Calculated properties

SrZrWO6 (P-31c) / r2SCAN / high-frequency dielectric constant: 3.91 / phonon contribution to the static permittivity: 14.7 / refractive index (RI): 1.98 / optical anisotropy Δn: 0.311 / sub-gap reflectivity R: 0.108 / electronic polarizability volume: 15.5 Å³ per formula unit
KVHSe2O7 (P2_1/m, monoclinic) / r2SCAN+U and HSE06 (remark: has imaginary modes) / high-frequency dielectric constant: 3.17 / refractive index (RI): 1.78 / optical anisotropy Δn: 0.198 / sub-gap reflectivity R: 0.079 / electronic polarizability volume: 16.7 Å³ per formula unit / wavenumber of the highest-lying longitudinal polar phonon: 1488 cm-1
CaAu2GeSe2S2 (C2, monoclinic) / HSE06 / high-frequency dielectric constant: 6.22 / refractive index (RI): 2.49 / optical anisotropy Δn: 0.286 / sub-gap reflectivity R: 0.183 / electronic polarizability volume: 29.7 Å³ per formula unit
Cs3MgH5 (I4/mcm, tetragonal) / HSE06 / high-frequency dielectric constant: 2.89 / refractive index (RI): 1.70 / optical anisotropy Δn: 0.008 / sub-gap reflectivity R: 0.067 / electronic polarizability volume: 20.4 Å³ per formula unit
Sr4AsNTe (Cmcm, orthorhombic) / r2SCAN and r2SCAN+rVV10 (remark: has imaginary modes) / high-frequency dielectric constant: 6.79 / refractive index (RI): 2.61 / optical anisotropy Δn: 0.085 / sub-gap reflectivity R: 0.198 / electronic polarizability volume: 32.4 Å³ per formula unit / wavenumber of the highest-lying longitudinal polar phonon: 410 cm-1
Ba7W4O19 (C2/m, monoclinic) / r2SCANh / high-frequency dielectric constant: 4.15 / frequency of the lowest Γ-point optical mode: 65 cm-1 / highest optical phonon frequency for q → 0 including the nonanalytic term: 876 cm-1
In2TeSe (P-6m2, hexagonal) / r2SCAN and r2SCAN+rVV10 / high-frequency dielectric constant: 8.44 / phonon contribution to the static permittivity: 2.41 / refractive index (RI): 2.90 / optical anisotropy Δn: 0.050 / sub-gap reflectivity R: 0.238 / electronic polarizability volume: 22.1 Å³ per formula unit
SeS2 (C2) / HSE06 / high-frequency dielectric constant: 5.36 / refractive index (RI): 2.31 / optical anisotropy Δn: 0.939 / sub-gap reflectivity R: 0.157 / electronic polarizability volume: 11.5 Å³ per formula unit
LaDyTi2O5S2 (I4mm) / r2SCAN / high-frequency dielectric constant: 6.22 / frequency of the lowest Γ-point optical mode: 61 cm-1 / highest optical phonon frequency for q → 0 including the nonanalytic term: 1025 cm-1
Ba2Te2S5 (P-1, triclinic) / r2SCAN and r2SCAN+rVV10 (remark: has imaginary modes) / high-frequency dielectric constant: 7.53 / refractive index (RI): 2.74 / optical anisotropy Δn: 1.299 / sub-gap reflectivity R: 0.217 / electronic polarizability volume: 44.3 Å³ per formula unit / wavenumber of the highest-lying longitudinal polar phonon: 347 cm-1
barium hexafluoroarsenate (P1, triclinic) / HSE06 / high-frequency dielectric constant: 2.00 / refractive index (RI): 1.42 / optical anisotropy Δn: 0.012 / sub-gap reflectivity R: 0.030 / electronic polarizability volume: 12.6 Å³ per formula unit
LaNiO2(O2) (P-1, triclinic) / r2SCAN+U and HSE06 / high-frequency dielectric constant: 4.86 / phonon contribution to the static permittivity: 9.94 / refractive index (RI): 2.20 / optical anisotropy Δn: 0.453 / sub-gap reflectivity R: 0.141 / electronic polarizability volume: 10.4 Å³ per formula unit
Sr2FeAuO6 (C2/m, monoclinic) / HSE06 / high-frequency dielectric constant: 7.67 / refractive index (RI): 2.77 / optical anisotropy Δn: 0.043 / sub-gap reflectivity R: 0.220 / electronic polarizability volume: 20.3 Å³ per formula unit
CrO(SeO4) (P-1, triclinic) / r2SCAN and PBEsol+U / high-frequency dielectric constant: 13.8 / phonon contribution to the static permittivity: 6.95 / refractive index (RI): 3.71 / optical anisotropy Δn: 3.593 / sub-gap reflectivity R: 0.331 / electronic polarizability volume: 16.4 Å³ per formula unit
Y2Bi2O7 (Cm, monoclinic) / HSE06 / high-frequency dielectric constant: 4.67 / refractive index (RI): 2.16 / optical anisotropy Δn: 0.107 / sub-gap reflectivity R: 0.135 / electronic polarizability volume: 20.8 Å³ per formula unit
YAlSe3 (Pm, monoclinic) / r2SCAN and r2SCAN+rVV10 / high-frequency dielectric constant: 5.50 / phonon contribution to the static permittivity: 5.90 / refractive index (RI): 2.35 / optical anisotropy Δn: 0.259 / sub-gap reflectivity R: 0.162 / electronic polarizability volume: 19.9 Å³ per formula unit
Cs3GeF7 (P4/mbm, tetragonal) / r2SCAN / high-frequency dielectric constant: 2.20 / phonon contribution to the static permittivity: 5.84 / refractive index (RI): 1.48 / optical anisotropy Δn: 0.007 / sub-gap reflectivity R: 0.038 / electronic polarizability volume: 14.9 Å³ per formula unit
perovskite rubidium manganese fluoride, at the r²SCAN equilibrium geometry / HSE06 (remark: on the structure from r²SCAN) / high-frequency dielectric constant: 2.26; vs experiment: electronic permittivity 2.1 (300 K, infrared reflectivity)
strontium orthostannate (P4_2/ncm, tetragonal) / r2SCAN / high-frequency dielectric constant: 3.64 / phonon contribution to the static permittivity: 10.8 / refractive index (RI): 1.91 / optical anisotropy Δn: 0.004 / sub-gap reflectivity R: 0.097 / electronic polarizability volume: 11.6 Å³ per formula unit
SrMn2F6 (C2/m, monoclinic) / HSE06 / high-frequency dielectric constant: 2.06 / refractive index (RI): 1.44 / optical anisotropy Δn: 0.018 / sub-gap reflectivity R: 0.032 / electronic polarizability volume: 8.90 Å³ per formula unit
Sr3Sc(BO3)3 (R-3, rhombohedral) / HSE06 / high-frequency dielectric constant: 3.02 / refractive index (RI): 1.74 / optical anisotropy Δn: 0.031 / sub-gap reflectivity R: 0.073 / electronic polarizability volume: 18.7 Å³ per formula unit
Ba4TiIrO8 (Cmmm, orthorhombic) / PBEsol+U (remark: has imaginary modes) / high-frequency dielectric constant: 6.00 / refractive index (RI): 2.45 / optical anisotropy Δn: 0.120 / sub-gap reflectivity R: 0.177 / electronic polarizability volume: 31.3 Å³ per formula unit / wavenumber of the highest-lying longitudinal polar phonon: 649 cm-1
TaI2Cl2 (Immm) / HSE06 / high-frequency dielectric constant: 5.00 / refractive index (RI): 2.23 / optical anisotropy Δn: 0.505 / sub-gap reflectivity R: 0.146 / electronic polarizability volume: 20.5 Å³ per formula unit
alpha-Sm2S3 (Pnma) / HSE06 / high-frequency dielectric constant: 6.85 / refractive index (RI): 2.62 / optical anisotropy Δn: 0.036 / sub-gap reflectivity R: 0.200 / electronic polarizability volume: 18.1 Å³ per formula unit